Computed values

Sc$_{6}$SnS$_{4}$ (Cmcm) / r2SCAN / volume of the conventional unit cell (Z = 4) 855.4 Å³ / volume per atom 19.44 Å³
Fe$_{2}$Pt$_{3}$Pd$_{3}$ (P-4m2) / PET-OMat-S (machine-learned potential) / volume of the conventional unit cell 118.2 Å³ / number of atoms in the cell 8